Formula	Space group	Method	Remark	Result
Ca4PNSe	Cmcm	r2SCAN + SOC	-	undoped conductivity over relaxation time (a, 600 K) 7.6e-05 ×10¹⁸ per Ω m s; undoped conductivity over relaxation time (a, 900 K) 0.0059 ×10¹⁸ per Ω m s; undoped conductivity over relaxation time (b, 600 K) 2.6e-05 ×10¹⁸ per Ω m s; undoped conductivity over relaxation time (b, 900 K) 0.0019 ×10¹⁸ per Ω m s; undoped conductivity over relaxation time (c, 600 K) 7.7e-05 ×10¹⁸ per Ω m s; undoped conductivity over relaxation time (c, 900 K) 0.0059 ×10¹⁸ per Ω m s
BiCuZrS4	Imma	HSE06 + SOC	-	undoped conductivity over relaxation time (600 K) 0.00084 ×10¹⁸ per Ω m s; undoped conductivity over relaxation time (900 K) 0.028 ×10¹⁸ per Ω m s
Bi3SeS3	P21/m	HSE06 + SOC	-	undoped conductivity over relaxation time (best conducting, 300 K) 410 ×10¹⁸ per Ω m s; undoped conductivity over relaxation time (best conducting, 600 K) 400 ×10¹⁸ per Ω m s; undoped conductivity over relaxation time (best conducting, 900 K) 390 ×10¹⁸ per Ω m s; undoped conductivity over relaxation time (second, 300 K) 260 ×10¹⁸ per Ω m s; undoped conductivity over relaxation time (second, 600 K) 260 ×10¹⁸ per Ω m s; undoped conductivity over relaxation time (second, 900 K) 250 ×10¹⁸ per Ω m s
Li3PrBi2	P-3m1	r2SCAN + SOC	The undoped crystal's own electrons and holes change the coefficient by 10 μV/K or more up to 10²⁰ per cm³ at 300 K, up to 10²⁰ at 600 K and up to 10²⁰ at 900 K, and the second set's often at heavier doping and lower temperature too. Those values, of which some even have their sign reversed, hang on the overlap, and on giving electrons and holes the same relaxation time. r2SCAN can close a real gap. In the DFT code and without spin-orbit coupling, HSE06 gives these bands no gap	undoped conductivity over relaxation time (a, 300 K) 39 ×10¹⁸ per Ω m s; undoped conductivity over relaxation time (a, 600 K) 42 ×10¹⁸ per Ω m s; undoped conductivity over relaxation time (a, 900 K) 48 ×10¹⁸ per Ω m s; undoped conductivity over relaxation time (c, 300 K) 36 ×10¹⁸ per Ω m s; undoped conductivity over relaxation time (c, 600 K) 37 ×10¹⁸ per Ω m s; undoped conductivity over relaxation time (c, 900 K) 38 ×10¹⁸ per Ω m s
LaY2N3	C2/m	r2SCAN + SOC	The undoped crystal's own electrons and holes change the coefficient by 10 μV/K or more up to 10¹⁸ per cm³ at 600 K and up to 10¹⁹ at 900 K, and the second set's often at heavier doping and lower temperature too. Those values, of which some even have their sign reversed, hang on the gap, and on giving electrons and holes the same relaxation time. r2SCAN usually makes a gap too narrow. HSE06 gives these bands a gap of 1.04 eV	undoped conductivity over relaxation time (best conducting, 300 K) 4e-05 ×10¹⁸ per Ω m s; undoped conductivity over relaxation time (best conducting, 600 K) 0.045 ×10¹⁸ per Ω m s; undoped conductivity over relaxation time (best conducting, 900 K) 0.61 ×10¹⁸ per Ω m s; undoped conductivity over relaxation time (second, 300 K) 3.9e-05 ×10¹⁸ per Ω m s; undoped conductivity over relaxation time (second, 600 K) 0.043 ×10¹⁸ per Ω m s; undoped conductivity over relaxation time (second, 900 K) 0.61 ×10¹⁸ per Ω m s
beta-Sr2GeN2	-	HSE06 + SOC	-	undoped conductivity over relaxation time (a, 300 K) 7.7 ×10¹⁸ per Ω m s; undoped conductivity over relaxation time (a, 600 K) 16 ×10¹⁸ per Ω m s; undoped conductivity over relaxation time (a, 900 K) 25 ×10¹⁸ per Ω m s; undoped conductivity over relaxation time (b, 300 K) 0.71 ×10¹⁸ per Ω m s; undoped conductivity over relaxation time (b, 600 K) 1.4 ×10¹⁸ per Ω m s; undoped conductivity over relaxation time (b, 900 K) 1.9 ×10¹⁸ per Ω m s
WO3	Cmcm	r2SCAN + SOC	-	undoped conductivity over relaxation time (900 K) 0.00033 ×10¹⁸ per Ω m s
Bi2Te3	P-3m1	r2SCAN + SOC	The undoped crystal's own electrons and holes change the coefficient by 10 μV/K or more up to 10¹⁹ per cm³ at 300 K, up to 10²⁰ at 600 K and up to 10²⁰ at 900 K, and the second set's often at heavier doping and lower temperature too. Those values, of which some even have their sign reversed, hang on the gap, and on giving electrons and holes the same relaxation time. r2SCAN usually makes a gap too narrow. HSE06 gives these bands a gap of 0.11 eV	undoped conductivity over relaxation time (a, 300 K) 0.59 ×10¹⁸ per Ω m s; undoped conductivity over relaxation time (a, 600 K) 3.4 ×10¹⁸ per Ω m s; undoped conductivity over relaxation time (a, 900 K) 7.2 ×10¹⁸ per Ω m s; undoped conductivity over relaxation time (c, 300 K) 0.096 ×10¹⁸ per Ω m s; undoped conductivity over relaxation time (c, 600 K) 0.56 ×10¹⁸ per Ω m s; undoped conductivity over relaxation time (c, 900 K) 1.3 ×10¹⁸ per Ω m s
Ca3Cu2Zn2P4	P-3m1	HSE06 + SOC	-	undoped conductivity over relaxation time (a, 600 K) 0.024 ×10¹⁸ per Ω m s; undoped conductivity over relaxation time (a, 900 K) 0.36 ×10¹⁸ per Ω m s; undoped conductivity over relaxation time (c, 600 K) 0.0045 ×10¹⁸ per Ω m s; undoped conductivity over relaxation time (c, 900 K) 0.054 ×10¹⁸ per Ω m s